At the HSE06+D3 level, C6H6BFO2 (P21/c) (biaxially strained by +2% in the (010) plane) shows a longest center-to-vertex distance in the F coordination polyhedron of 1.356 Å and a (010) out-of-plane strain of -0.672 %.